First-principles data

formula	symmetry	system	functional	remark	result	observed
MAX-phase Ti<sub>2</sub>AlN(0001) contact on cubic CdS(110)	-	-	r2SCAN+rVV10 with HSE06 band edges	this method failed a lab check: a barrier's change between two metals on one substrate	n-SBH 0.02 eV; p-SBH 2.09 eV	-
InVO4	Cmcm	electrons	HSE06 + SOC	-	Seebeck coefficient S at T = 300 K and doping concentration 1e+18 cm⁻³ -663 uV/K; Seebeck coefficient S at T = 300 K and doping concentration 1e+19 cm⁻³ -465 uV/K; Seebeck coefficient S at T = 300 K and doping concentration 1e+20 cm⁻³ -269 uV/K; Seebeck coefficient S at T = 300 K and doping concentration 1e+21 cm⁻³ -98 uV/K	-
PtS	P42/mmc	-1.5% biaxial strain in the (100) plane	GFN1-xTB (tight binding)	-	calculated band gap E<sub>g</sub> 0.00 eV	unstrained PtS (P42/mmc): optical gap 0.8 eV (300 K, direct)
cubic ScPd<sub>3</sub>(100)/cubic TaN(100)	-	-	r2SCAN+rVV10	-	work of separation (WoS) 2.78 J/m2; shortest film–substrate distance 2.39 angstrom; contact potential difference Φ(ScPd<sub>3</sub>) − Φ(TaN) 1.66 eV	-
ZrO<sub>2</sub>–crystalline PdRu interface	-	-	r2SCAN with HSE06 band edges	a learned potential made the glass; doubtful	p-SBH 3.256 eV	-
SnCa<sub>2</sub>O<sub>2</sub>S<sub>2</sub>	C2/m	-	DFT-r2SCAN	-	electron effective mass 1.50 m_e	-
CuLuO<sub>3</sub>	Pnma	temp. 600 K	DFT-r2SCAN	-	ω at 50% κ<sub>ph</sub> accumulation (100 nm grains) 79 cm-1; ω at 90% κ<sub>ph</sub> accumulation (100 nm grains) 395 cm-1	-
Li2CaEuF8	I-4	-	DFT-r2SCAN	-	average volume per atom 12.1 Å³/atom	-
AuAl<sub>2</sub>/AlGaN<sub>2</sub>(000-1) Schottky junction	-	-	DFT-r2SCAN	-	γ<sub>int</sub> 1.13 J/m2	-
As2Se6S	C2/m	(40-1) surface	r2SCAN+D4	-	work function Φ 4.77 eV	-
InZn<sub>2</sub>PN<sub>4</sub>	Pmn2<sub>1</sub>	-	DFT-r2SCAN	-	formation energy from the elements -0.46 eV/atom	-
Au<sub>6</sub>PdBa<sub>2</sub>Si	R-3m	-	DFT-r2SCAN	-	3p-projected electron count per Si site in the occupied bands 3.3; occupied Si 3p band center relative to the Fermi level -4.38 eV	-
calcium scandate	Cmcm	temp. 600 K	DFT-r2SCAN	-	a-axis κ<sub>ph</sub> within one 100 nm crystallite 5.8 W/(m K); κ<sub>L</sub> ∥ b (within one 100 nm grain) 4.1 W/(m K); intragranular κ<sub>lat</sub> along the c axis (grain size 100 nm) 3.4 W/(m K)	-
Co<sub>4</sub>NiS<sub>8</sub>	F-43m	-	DFT-HSE06	-	largest sphere-integrated Ni moment magnitude 1.30 Bohr magnetons; largest sphere-integrated S moment magnitude 0.12 Bohr magnetons	-
Rb<sub>2</sub>Se<sub>3</sub>	Cmc2<sub>1</sub>	-	r2SCAN+rVV10	-	mean Bader charge on rubidium atoms 0.79 e; mean Bader charge on selenium atoms -0.53 e	-
IrLa<sub>2</sub>O<sub>5</sub>	I4/m	(1 2 1) surface plane, top layer O, then O and LaIrO, from the bulk band edges	DFT-HSE06	-	conduction band minimum below the vacuum level 4.12 eV	-
Ba6PtS5	C2/m	-	r2SCAN+rVV10	-	r.m.s. amplitude of vibration of barium parallel to the a axis at 298 K 0.103 angstrom; RMS atomic displacement (Ba, b axis, 298 K) 0.102 angstrom; root mean square atomic displacement (Ba, ∥ c, 298 K) 0.103 angstrom; r.m.s. amplitude of vibration of platinum parallel to the a axis at 298 K 0.117 angstrom; RMS atomic displacement (Pt, b axis, 298 K) 0.116 angstrom; root mean square atomic displacement (Pt, ∥ c, 298 K) 0.117 angstrom	-
SnGa<sub>4</sub>O<sub>7</sub>	Pmn2<sub>1</sub>	Sb-on-Sn substitution (SbSn)	r2SCAN with HSE06 band edges	further charges may be stable	photoluminescence linewidth at 300 K for recombination of a valence-band hole with the defect in charge state 0 0.73 eV	-
In<sub>2</sub>Mg<sub>6</sub>N	P4/mmm	-	DFT-r2SCAN	-	5s-projected electron count per In site in the occupied bands 1.7; occupied In 5s band center relative to the Fermi level -5.81 eV; 5p-projected electron count per In site in the occupied bands 3.5; occupied In 5p band center relative to the Fermi level -2.44 eV; 2p-projected electron count per N site in the occupied bands 5.0; occupied N 2p band center relative to the Fermi level -3.90 eV	-
Lu<sub>4</sub>Ba<sub>3</sub>O<sub>9</sub>	R3	H at an interstitial site (H<sub>i</sub>)	DD-RSH-CAM	-	(+/−) CTL above the VBM 4.13 eV; (+/−) CTL below the CBM 2.29 eV	-
strontium gallate	P2<sub>1</sub>/c	neutral Ga vacancy (VGa), 4e (0.35, 0.14, 0.57), Ga-rich environment	DFT-r2SCAN	-	E<sub>f</sub> (unrelaxed) 10.27 eV; net moment change 1 Bohr magnetons	-
AgMg2GaTe4	I-4	-	G0W0 from r2SCAN	-	smallest direct quasiparticle gap from G0W0 on top of r2SCAN 2.39 eV; minimum direct gap minus fundamental gap from G0W0 on top of r2SCAN 0.00 eV	-
SrBa<sub>4</sub>O<sub>5</sub>	I4/m	-	DFT-PBEsol	doubtful: two programs disagree under PBEsol	total (electronic + ionic) dielectric constant 90.1	-
CaCs<sub>2</sub>Se<sub>2</sub>	Ibam	(1 4 1) surface plane	r2SCAN+rVV10	-	surface formation energy 0.36 J/m2	-